r2SCAN+rVV10 predicts that Sc8TiN6 (R-3, no. 148) has a volume of the conventional unit cell (hexagonal axes) of 616.5 Å³ and a number of formula units Z of 3.

DFT (r2SCAN) gives NiPdCu3 (P-1, no. 2) a volume of the conventional unit cell (Z = 2) of 119.8 Å³ and a volume per atom of 11.98 Å³.